compound	space group	method	energy above the convex hull [meV atom⁻¹]	cohesive energy of the solid [eV per atom]	electronic density of states at the Fermi level N(EF) [per eV per atom]	Sommerfeld parameter γ from the bare DOS at EF [mJ/(mol K²)]	density [g/cm³]
La3CuAg2	Cmmm	r²SCAN	26	3.78	0.72	10.26	7.27
YRuIn5	P4/mmm	r²SCAN	1	3.60	0.38	6.30	7.92